Computed values

Formula; Symmetry; Method; Result
Cs₂VF₆; Cmcm; r2SCAN+U; "average frequency weighted by the Cs partial VDOS 64 cm-1; average frequency weighted by the V partial VDOS 362 cm-1; average frequency weighted by the F partial VDOS 265 cm-1"
stannite CuZn₂GaS₄; -; DFT (r2SCAN); "average frequency weighted by the Cu partial VDOS 117 cm-1; average frequency weighted by the Zn partial VDOS 150 cm-1; average frequency weighted by the Ga partial VDOS 184 cm-1; average frequency weighted by the S partial VDOS 282 cm-1"
BiMnIrO6; P42nm; r2SCAN+U; "average frequency weighted by the Bi partial VDOS 132 cm-1; average frequency weighted by the Mn partial VDOS 241 cm-1; average frequency weighted by the Ir partial VDOS 190 cm-1; average frequency weighted by the O partial VDOS 402 cm-1"
IrF₃; Fd3̄m; DFT (r2SCAN); "average frequency weighted by the Ir partial VDOS 181 cm-1; average frequency weighted by the F partial VDOS 367 cm-1"
ordered CuIn₀.₅Ga₀.₅Se₂; I4̄; DFT (r2SCAN); "average frequency weighted by the Cu partial VDOS 116 cm-1; average frequency weighted by the In partial VDOS 123 cm-1; average frequency weighted by the Ga partial VDOS 170 cm-1; average frequency weighted by the Se partial VDOS 159 cm-1"
Bi₁₀Mo₃O₂₄; C2; DFT (r2SCAN); "average frequency weighted by the Bi partial VDOS 104 cm-1; average frequency weighted by the Mo partial VDOS 279 cm-1; average frequency weighted by the O partial VDOS 382 cm-1"
Ca₂MgRuO₆; P2₁/c; DFT (r2SCAN); "average frequency weighted by the Ca partial VDOS 197 cm-1; average frequency weighted by the Mg partial VDOS 330 cm-1; average frequency weighted by the Ru partial VDOS 273 cm-1; average frequency weighted by the O partial VDOS 411 cm-1"
monoclinic CaGa₂O₄; -; DFT (r2SCAN); "average frequency weighted by the Ca partial VDOS 203 cm-1; average frequency weighted by the Ga partial VDOS 253 cm-1; average frequency weighted by the O partial VDOS 452 cm-1"